r²SCAN run on Sc₅S₇(001) slab (space group #12), Sc termination above S finished: workfunction = 4.10 eV
r²SCAN run on SnTaS₂(101̄1) slab (space group #194), S termination above S and Ta finished: workfunction = 4.76 eV
r²SCAN run on VAu₂(011) slab (space group #71), V termination above Au finished: workfunction = 3.92 eV
r²SCAN run on MoP(101) slab (space group #109), P termination above Mo finished: workfunction = 5.33 eV
r²SCAN run on Ti₆In₂N(100) slab (space group #123), Ti₄N termination above Ti₂In₂ finished: workfunction = 3.78 eV
r²SCAN run on orthorhombic LaTiO3 (space group Pnma), (101) surface finished: workfunction = 2.70 eV
LDA run on TaMoS₂Se₂, sheet, εxx = +4%, other strain components zero, x ∥ shortest lattice vector (remark: doubtful) finished: workfunction = 6.12 eV
r²SCAN run on V₆CoSi(201) slab (space group #200), non-spin-polarized finished: workfunction = 4.39 eV
r²SCAN run on Pd₂ZrGa(111) slab (space group #225), Ga termination above Pd finished: workfunction = 4.51 eV
r²SCAN run on Ca₃PtSi₃(001) slab (space group #12), Ca termination above Pt finished: workfunction = 2.47 eV
r²SCAN run on NbMnSi(112) slab (space group #62) finished: workfunction = 4.40 eV
r²SCAN run on TiCrAl₆(112) slab (space group #123), TiCrAl₆ termination above TiCrAl₆ finished: workfunction = 4.30 eV
r²SCAN run on UCu₂P₂(112̄0) slab (space group #164), d_slab = 7.7 Å (remark: doubtful) finished: workfunction = 3.88 eV
PBEsol run on K₂TcCl₆, (111) film, thickness of about 11 Å, with substitution of the outermost K by Ag finished: workfunction = 6.03 eV
r2SCAN+rVV10 run on BiThTe(110) slab (space group #129) finished: workfunction = 3.54 eV
r²SCAN run on Ba₃Cu₄Sb₄(201) slab (space group #12) finished: workfunction = 2.85 eV
r²SCAN run on Ca₂Pd₂Ge(111) slab (space group #43), Ca termination above Ge finished: workfunction = 2.61 eV
HSE06 run on TiRh₂, (010) film, film thickness ~12 Å finished: workfunction = 4.98 eV
r²SCAN run on Hf₂TiIr₂In₃(010) slab (space group #38), a half layer of TiIn termination above In finished: workfunction = 4.30 eV
r²SCAN run on Hf₂N(100) slab (space group #58), Hf termination above N finished: workfunction = 3.78 eV
r2SCAN+rVV10 run on AgMo₆Te₆(101̄) slab (space group #12), Te termination above Te and Mo finished: workfunction = 5.07 eV
r²SCAN run on ScHfZr₂N₄(011̄8) slab (space group #166) finished: workfunction = 2.08 eV
r²SCAN run on TaPd₂Pt(001) slab (space group #139) finished: workfunction = 4.24 eV
r2SCAN+rVV10 run on La6P2Te3S (space group C2/m), (100) surface, ending in La over PTe, La, La and PTe finished: workfunction = 2.89 eV